DFT results

rhombohedral ScNi [No. 166]
functional: PET-OMAD-S (machine-learned potential)
longitudinal sound velocity v_l (polycrystalline): 5.528 km s⁻¹
S-wave velocity of the polycrystalline material: 2.872 km s⁻¹
θ_D from elastic constants: 386.3 K

cubic LaY3Se4 [No. 221]
functional: r2SCAN+rVV10
mean imaginary part of the interband dielectric function from 800 to 2500 nm: 2.7

Pd5Se8 [F-43m]
functional: r2SCAN+DMFT at 600 K with a fixed double counting
percentage of magnetic-ion-derived states at the poorer edge of the DMFT gap E_g, reported as 0 if E_g is zero or set by a wide band: 0.00 %

orthorhombic ZrSi3CGe3 [No. 25]
functional: LDA
formation enthalpy: 0.10 eV atom⁻¹

Ca3Sc2Ge3O12 garnet
functional: r²SCAN
computed energy band gap: 4.30 eV

hexagonal CaNiAs [No. 194]
functional: r²SCAN
As quadrupolar coupling magnitude: 7.69 MHz
As NQR frequency ν_NQR (highest line): 3.84 MHz

Zr3Cu4Ge6 [I4/mmm]
functional: r²SCAN
shortest Cu–Ge bond length: 2.38 Å
Ge–Ge nearest-neighbor distance: 2.41 Å
shortest Zr–Ge bond length: 2.81 Å

tetragonal Ta2Ni2Au [No. 127]
functional: GGA-PBEsol
formation enthalpy: -0.23 eV atom⁻¹

Mg4Se3S [R3m]
functional: r2SCAN+rVV10 and r2SCAN
most intense Raman peak: 283 1/cm
percentage share of the strongest Raman line in the spectrum's area: 27
Raman scattering efficiency of the most intense mode: 14 ×10⁻⁹ per cm per sr
total Raman efficiency S_tot: 54 ×10⁻⁹ per cm per sr
directionally averaged high-frequency permittivity: 4.14

rhombohedral In5As4Sb [No. 160]
functional: r²SCAN
minimum optical phonon frequency ω_min at the Γ point (imaginary modes negative): 28.73 1/cm

monoclinic LuRu3O9 [No. 11], (100) slab, terminated by 2 O (out of 3 O), with 2 Ru, O, O (out of 3 O) and 2 O beneath
functional: r²SCAN
computed surface band gap: 0.14 eV

monoclinic PtAu2 [No. 12], [100] axis strained uniaxially by +2.4%
functional: rMS-RPBEl
computed energy band gap: 0.00 eV

orthorhombic KLuBeS3 [No. 63]
functional: HSE
computed energy band gap: 3.59 eV

F in place of O at the interface of Pt(110) on β-Ga2O3(100), 1.89×10¹⁴ per cm²
functional: HSE
remark: the reference site may not be converged; a lone dopant may differ; an idealized interface; the same calculation in r2SCAN failed its lab check on Si and Ge
E_seg from bulk β-Ga2O3: -1.58 eV

Ca3Ge3Mo2O12 [Ia-3d]
functional: r2SCAN+U
remark: without LO-TO splitting
maximum zone-center phonon frequency (no LO-TO splitting): 816 1/cm

PBr7 [Pnma]
functional: r2SCAN+rVV10
maximum phonon frequency: 485 1/cm
highest Γ-point LO phonon wavenumber: 483 1/cm
average phonon frequency: 138 1/cm
equivalent Debye temperature for the first phonon frequency moment: 265 K
maximum phonon gap width Δω_max: 214 1/cm
zero-point energy correction: 25.7 meV atom⁻¹

monoclinic TiHfZrTaSe8 [No. 10]
functional: vdW-DF2
DOS near E_F (about ±0.4 eV): 0.449 states/eV per atom
energy relative to the composition-weighted average of TiHf2TaSe8 and TiZr2TaSe8 in their P2/m forms: 0.245 meV atom⁻¹

triclinic V2(PO4)3 [No. 2]
functional: r2SCAN+U
Curie transition temperature: 8.6 K
T_MFA: 16 K
Weiss constant θ: 16 K
total magnon bandwidth W_mag: 15 meV
spin-wave stiffness: 26 meV Å²
exchange stiffness parameter: 0.05 pJ/m

BaZn(CO3)F2 [P63/m], electrons
functional: PBEsol on HSE06 bands
total DOS mass m_d* at T = 300 K: 0.53 m0
effective density of states N_eff at 300 K: 0.97 ×10¹⁹ per cm³
calculated Seebeck coefficient S at 300 K and 1 × 10¹⁸ cm⁻³: -380 μV/K
modeled maximum power factor at 300 K: 1.2 μW/(cm K²)
optical dielectric constant: 2.70
static relative permittivity: 13.6

tetragonal Cu2Au2O3 [No. 141], (100) slab
functional: r²SCAN
vacuum work function: 5.45 eV

CuUCl6 [Cm]
functional: r2SCAN+rVV10
cell volume per atom: 26.2 Å3/atom

tetragonal LaCoP [No. 109], -0.8% biaxial strain parallel to (001)
functional: LDA
cell volume per atom: 17.8 Å3/atom

YNb2B6 [P6/mmm]
functional: r²SCAN
Fermi-level DOS projected onto Y 4d orbitals (per eV per Y atom): 0.21
Fermi-level DOS projected onto Nb 4d orbitals (per eV per Nb atom): 0.68
Fermi-level DOS projected onto B 2p orbitals (per eV per B atom): 0.078

Sr3Pd2O6 [C2/c]
functional: r²SCAN
shortest Pd–O bond length: 2.01 Å
shortest Sr–O bond length: 2.45 Å

TiV2Cu [P4mm]
functional: r²SCAN
V–V nearest-neighbor distance: 2.57 Å
shortest Ti–Cu bond length: 2.65 Å

orthorhombic La2NiTiS5 [No. 36]
functional: HSE
max. abs. magnetic moment per Ni atom (within atomic spheres): 0.92 μB
max. abs. magnetic moment per Ti atom (within atomic spheres): 0.76 μB

rhombohedral HgGa4P4Se [No. 160]
functional: r²SCAN
maximum TSM electromechanical coupling k²: 2.8 %
largest effective e_31 of a substrate-clamped film: 0.44 C/m²
maximum piezoelectric energy-harvesting figure of merit (FOM): 1.5 GPa

tetragonal Mg3Y4Ga [No. 123]
functional: AM05
remark: doubtful: it includes the strain energy of another functional's geometry
formation enthalpy: -0.23 eV atom⁻¹

monoclinic As2TeO8 [No. 14], temperature: 300
functional: Boltzmann equation in the hybrid HSE06
mean phonon thermal conductivity at 300 K from Boltzmann transport with the HSE06 hybrid functional: 15.45 W/mK
HSE06 lattice thermal conductivity along the least conductive direction at 300 K: 10.4 W/mK
HSE06 Boltzmann-transport lattice thermal conductivity anisotropy (highest/lowest direction) at 300 K: 2.21
average phonon broadening relative to mode frequency at 300 K from the BTE with the HSE06 hybrid functional: 0.88 %
κ_C/(κ_P + κ_C) at 300 K (phonon BTE, HSE06): 1.97 %

CuMn2(PO4)2 [P-1]
functional: r2SCAN+U
density-of-states mass of conduction electrons: 8.4 m0
effective density of states in the conduction band at 300 K: 6.1e+20 cm⁻³
energy separation to the next conduction band of the same spin: 3.15 eV
separation between the spin-up and spin-down conduction band minima: 2.83 eV
hole effective mass m_p*: 2.6 m0
valence-band density-of-states effective mass: 2.9 m0

tetragonal CaIn2Ga [No. 123]
functional: r²SCAN
In quadrupolar coupling magnitude: 111 MHz
In NQR frequency ν_NQR (highest line): 18.1 MHz
electric field gradient V_zz at Ga: 4.66 ×10²¹ V/m²
η of the EFG at Ga: 0.00
Ga quadrupolar coupling magnitude: 19.3 MHz
Ga NQR frequency ν_NQR (highest line): 9.63 MHz

monoclinic LiPr(SO4)2 [No. 14]
functional: r²SCAN
hole effective mass m_h* at 2° from [001]: 6.2 m0
hole eff. mass (b direction): 10 m0
hole eff. mass (2° from bc-plane normal): 20 m0